orthorhombic NiCo3Ti2Si4 (No. 21) was studied in DFT-r2SCAN, where its bulk modulus equals 192 GPa.
orthorhombic CuMo3Ti4 (No. 47) was studied in DFT-PBEsol, where its bulk modulus equals 173 GPa.
Within DFT-r2SCAN, cubic ReMn3N4 (No. 215) is found to have a bulk modulus of 125 GPa.
orthorhombic SnZr3O (No. 63) was studied in DFT-r2SCAN, where its bulk modulus equals 145 GPa.
rhombohedral Al2AgCuO4 (No. 166) (1 + 1 superlattice) was studied in DFT-PBEsol, where its bulk modulus equals 177 GPa.
Within r2SCAN+rVV10, Ca2CuZn2P3 (P63/mmc) is found to have a bulk modulus of 79 GPa.
Within PET-OMAD, Reuss's bound at 300 K, on a structure that the potential relaxed and DFT didn't, rhombohedral B4C (No. 166) is found to have a bulk modulus of 206 GPa. Experiment gives it a bulk modulus of 234.9 GPa (ceramic, 298 K, ultrasonic).
Sc3Rh2Pt7 (P4/mmm) was studied in DFT-r2SCAN, where its bulk modulus equals 217 GPa.
SrLa8Ir5 (C2/m) was studied in DFT-r2SCAN, where its bulk modulus equals 40 GPa.
Within DFT-PBEsol, monoclinic InAl5SbAs5 (No. 8) is found to have a bulk modulus of 60 GPa.
rhombohedral IrCr3Zr2 (No. 166) was studied in DFT-PBEsol, where its bulk modulus equals 217 GPa.
Within DFT-r2SCAN, AlYZn2 (Fm-3m) is found to have a bulk modulus of 80 GPa.
tetragonal Mn2CrV (No. 123) was studied in DFT-r2SCAN, where its bulk modulus equals 97 GPa.
monoclinic FePO4·H2O (No. 15) was studied in r2SCAN+U, where its bulk modulus equals 74 GPa.
Within r2SCAN+rVV10, rhombohedral IrPt3S8 (No. 166) is found to have a bulk modulus of 57 GPa.
Within DFT-PBEsol, Ru2Al3Ga (C2) is found to have a bulk modulus of 181 GPa.